Calculated properties

## Cr2PdC [R3m, no. 160]
r²SCAN results
ΔE_hull: 86 meV/atom
E_coh per atom: 4.66 eV per atom
DOS at the Fermi level: 0.57 per eV per atom
bare Sommerfeld coefficient: 5.36 mJ/(mol K²)
ρ_calc: 7.70 g/cm³

## ordered Sr0.75Ca0.25Pd2 [R3m, no. 160]
r²SCAN results
ΔE_hull: 5 meV/atom
E_coh per atom: 4.03 eV per atom
DOS at the Fermi level: 0.38 per eV per atom
bare Sommerfeld coefficient: 2.70 mJ/(mol K²)
ρ_calc: 8.04 g/cm³

## Pa2AsN2 [P-3m1, no. 164]
r²SCAN results
ΔE_hull: 0.0 meV/atom
E_coh per atom: 6.89 eV per atom
DOS at the Fermi level: 0.36 per eV per atom
bare Sommerfeld coefficient: 4.25 mJ/(mol K²)
ρ_calc: 10.49 g/cm³
heat of formation with spin-orbit effects included: -1.875 eV per atom

## MgNbRu2 [P4/mmm, no. 123]
r²SCAN results
ΔE_hull: 54 meV/atom
E_coh per atom: 5.44 eV per atom
DOS at the Fermi level: 0.55 per eV per atom
bare Sommerfeld coefficient: 5.16 mJ/(mol K²)
ρ_calc: 8.79 g/cm³